DFT results

La5Sb4S [Immm] was studied in r²SCAN+rVV10, where its single-crystal elastic constant C11 equals 107 GPa, its single-crystal elastic constant C12 equals 17.1 GPa, its single-crystal elastic constant C13 equals 60.2 GPa, its single-crystal elastic constant C22 equals 149 GPa, its single-crystal elastic constant C23 equals 16.5 GPa and its single-crystal elastic constant C33 equals 107 GPa.
LaRh4Se8 [R-3m] was studied in DFT (r2SCAN), where its D(EF) equals 0.67 per eV per atom.